Simulation summary

[r2SCAN+rVV10 with HSE06 band edges] SmNa3Br6 (R-3, rhombohedral), Na_i (remark: further charges may be stable): unpaired electrons (charge +1) = 0.00, unpaired electrons (charge 0) = 1